[r2SCAN] ScTiCoRh in P4mm: volume = 15 Å³ per atom
[r²SCAN+rVV10] SnSe2(0001) on CsHgF3(100): work of separation = 0.45 J/m², shortest distance across = 2.72 Å, interface dipole = -0.70 eV